First-principles data

Within r2SCAN+rVV10 and r2SCAN, MgGa2Te2Se2 [P1] (remark: signs depend on the cell's orientation) is found to have a piezoelectric matrix element e$_{31}$ (stress-charge form) of -0.01 C/m2, a piezoelectric matrix element e$_{32}$ (stress-charge form) of 0.01 C/m2, a piezoelectric matrix element e$_{33}$ (stress-charge form) of 0.00 C/m2, a piezoelectric matrix element e$_{34}$ (stress-charge form) of 0.05 C/m2, a piezoelectric matrix element e$_{35}$ (stress-charge form) of 0.02 C/m2 and a piezoelectric matrix element e$_{36}$ (stress-charge form) of -0.14 C/m2. TiSnO4 [Cm] was studied in r²SCAN (remark: signs depend on the cell's orientation), where its piezoelectric matrix element e$_{31}$ (stress-charge form) equals 1.01 C/m2, its piezoelectric matrix element e$_{32}$ (stress-charge form) equals -0.51 C/m2, its piezoelectric matrix element e$_{33}$ (stress-charge form) equals 1.37 C/m2 and its piezoelectric matrix element e$_{35}$ (stress-charge form) equals -0.33 C/m2. Sr2GdCu2GaO7 [Ima2] was studied in r2SCAN and HSE06 (remark: signs depend on the cell's orientation), where its piezoelectric matrix element e$_{15}$ (stress-charge form) equals -0.20 C/m2, its piezoelectric matrix element e$_{24}$ (stress-charge form) equals -0.04 C/m2, its piezoelectric matrix element e$_{31}$ (stress-charge form) equals -0.29 C/m2, its piezoelectric matrix element e$_{32}$ (stress-charge form) equals 0.04 C/m2 and its piezoelectric matrix element e$_{33}$ (stress-charge form) equals 0.64 C/m2. Ag2CdSiTeS3 [Cm] was studied in r²SCAN (remark: signs depend on the cell's orientation), where its piezoelectric matrix element e$_{11}$ (stress-charge form) equals 0.01 C/m2, its piezoelectric matrix element e$_{12}$ (stress-charge form) equals 0.07 C/m2, its piezoelectric matrix element e$_{13}$ (stress-charge form) equals 0.00 C/m2, its piezoelectric matrix element e$_{15}$ (stress-charge form) equals 0.29 C/m2, its piezoelectric matrix element e$_{24}$ (stress-charge form) equals -0.26 C/m2 and its piezoelectric matrix element e$_{26}$ (stress-charge form) equals -0.01 C/m2. orthorhombic O6 Te1 Y2 [P2$_1$2$_1$2$_1$] was studied in r²SCAN (remark: signs depend on the cell's orientation), where its piezoelectric matrix element e$_{14}$ (stress-charge form) equals 0.19 C/m2, its piezoelectric matrix element e$_{25}$ (stress-charge form) equals 0.39 C/m2 and its piezoelectric matrix element e$_{36}$ (stress-charge form) equals 0.11 C/m2. monoclinic Al4 Cu1 In1 Se8 [C2] was studied in r²SCAN (remark: signs depend on the cell's orientation), where its piezoelectric matrix element e$_{14}$ (stress-charge form) equals -0.01 C/m2, its piezoelectric matrix element e$_{16}$ (stress-charge form) equals 0.12 C/m2, its piezoelectric matrix element e$_{21}$ (stress-charge form) equals 0.16 C/m2, its piezoelectric matrix element e$_{22}$ (stress-charge form) equals -0.04 C/m2, its piezoelectric matrix element e$_{23}$ (stress-charge form) equals -0.14 C/m2 and its piezoelectric matrix element e$_{25}$ (stress-charge form) equals -0.02 C/m2. Within r²SCAN, monoclinic CsLiSO$_3$·2H$_2$O [Cm] (remark: signs depend on the cell's orientation) is found to have a piezoelectric matrix element e$_{11}$ (stress-charge form) of -0.26 C/m2, a piezoelectric matrix element e$_{12}$ (stress-charge form) of -0.02 C/m2, a piezoelectric matrix element e$_{13}$ (stress-charge form) of -0.10 C/m2, a piezoelectric matrix element e$_{15}$ (stress-charge form) of 0.03 C/m2, a piezoelectric matrix element e$_{24}$ (stress-charge form) of -0.08 C/m2 and a piezoelectric matrix element e$_{26}$ (stress-charge form) of 0.15 C/m2. orthorhombic ordered Ba$_{0.5}$Ca$_{0.5}$Ga$_2$O$_4$ [Imm2] was studied in r²SCAN (remark: signs depend on the cell's orientation), where its piezoelectric matrix element e$_{15}$ (stress-charge form) equals 0.28 C/m2, its piezoelectric matrix element e$_{24}$ (stress-charge form) equals -0.02 C/m2, its piezoelectric matrix element e$_{31}$ (stress-charge form) equals 0.12 C/m2, its piezoelectric matrix element e$_{32}$ (stress-charge form) equals 0.18 C/m2 and its piezoelectric matrix element e$_{33}$ (stress-charge form) equals -1.22 C/m2.